According to r2SCAN, Sc$_5$RhPd$_4$ (P4/mmm) has an E$_{hull}$ of 3 meV atom⁻¹, a crystal binding energy relative to isolated atoms of 5.14 eV atom⁻¹, a D(E$_F$) of 0.56 per eV per atom, a bare electronic specific heat coefficient γ of 13.2 mJ/(mol K²) and a mass density of 7.11 g/cm^3.
At the r2SCAN level, CaPd2Sb2 (P4/nmm) shows an E$_{hull}$ of 29 meV atom⁻¹, a crystal binding energy relative to isolated atoms of 3.83 eV atom⁻¹, a D(E$_F$) of 0.42 per eV per atom, a bare electronic specific heat coefficient γ of 4.90 mJ/(mol K²), a mass density of 7.29 g/cm^3 and a formation energy with SOC of -0.745 eV atom⁻¹.
At the r2SCAN level, FeNi4Pt (Cmmm) shows an E$_{hull}$ of 26 meV atom⁻¹, a crystal binding energy relative to isolated atoms of 4.96 eV atom⁻¹, a D(E$_F$) of 0.65 per eV per atom, a bare electronic specific heat coefficient γ of 9.18 mJ/(mol K²), a mass density of 11.5 g/cm^3 and a formation energy with SOC of -0.133 eV atom⁻¹.
According to r2SCAN, Y7Co6Al7 (P4/mbm) has an E$_{hull}$ of 0.0 meV atom⁻¹, a crystal binding energy relative to isolated atoms of 4.52 eV atom⁻¹, a D(E$_F$) of 0.48 per eV per atom, a bare electronic specific heat coefficient γ of 22.6 mJ/(mol K²) and a mass density of 5.18 g/cm^3.
According to a learned potential, harmonic, on a structure that the potential relaxed and DFT didn't, CaCr$_2$O$_4$ (P2$_1$/m) has an edge ratio ν$_{high}$/ν$_{low}$ of the lowest-lying vibrational band gap predicted by an ML potential (1 for a gapless spectrum) of 1.07, a zero-point energy from a machine-learned potential of 73.7 meV atom⁻¹ and a vibrational entropy at 298 K from a machine-learning potential of 105.7 J/(mol K). Experiment gives CaCr2O4 (orthorhombic) a standard entropy of 121 J/(mol K).
According to r2SCAN, Sc$_3$Ru$_3$SiAs$_2$ (P$\bar{6}$2m) has an E$_{hull}$ of 0.0 meV atom⁻¹, a crystal binding energy relative to isolated atoms of 5.74 eV atom⁻¹, a D(E$_F$) of 0.26 per eV per atom, a bare electronic specific heat coefficient γ of 5.49 mJ/(mol K²) and a mass density of 7.18 g/cm^3.
According to r2SCAN, BaSr$_{10}$Ca$_2$ (Fmmm) has an E$_{hull}$ of 62 meV atom⁻¹, a crystal binding energy relative to isolated atoms of 1.81 eV atom⁻¹, a D(E$_F$) of 1.07 per eV per atom, a bare electronic specific heat coefficient γ of 32.9 mJ/(mol K²) and a mass density of 2.41 g/cm^3.
According to r2SCAN, RhPtZn$_4$Ge$_2$ (P$\bar{6}$m2) has an E$_{hull}$ of 71 meV atom⁻¹, a crystal binding energy relative to isolated atoms of 3.40 eV atom⁻¹, a D(E$_F$) of 0.19 per eV per atom, a bare electronic specific heat coefficient γ of 3.52 mJ/(mol K²), a mass density of 9.44 g/cm^3 and a formation energy with SOC of -0.302 eV atom⁻¹.
According to r2SCAN, Ag$_3$CuF$_7$ (Cm) has a heat capacity C$_v$ at 50 K of 76 J/(mol K), a heat capacity C$_v$ at 100 K of 148 J/(mol K), a heat capacity C$_v$ at 200 K of 221 J/(mol K), a heat capacity C$_v$ at 298 K of 246 J/(mol K), a heat capacity C$_v$ at 600 K of 267 J/(mol K) and a heat capacity C$_v$ at 1000 K of 272 J/(mol K).
According to r2SCAN, harmonic, at constant volume, UZr$_5$C$_6$ (C2/m) has a C$_v$ (r2SCAN, harmonic, T = 298 K) of 234 J/(mol K).
According to r2SCAN, Y3Pt2Au (Cmmm) has an E$_{hull}$ of 72 meV atom⁻¹, a crystal binding energy relative to isolated atoms of 5.68 eV atom⁻¹, a D(E$_F$) of 0.59 per eV per atom, a bare electronic specific heat coefficient γ of 8.34 mJ/(mol K²), a mass density of 10.87 g/cm^3 and a formation energy with SOC of -1.137 eV atom⁻¹.
According to r2SCAN, CsRbAlF$_6$ (P3m1) has an E$_{hull}$ of 62 meV atom⁻¹, a crystal binding energy relative to isolated atoms of 4.22 eV atom⁻¹, a D(E$_F$) of 1.15 per eV per atom, a bare electronic specific heat coefficient γ of 24.39 mJ/(mol K²) and a mass density of 3.94 g/cm^3.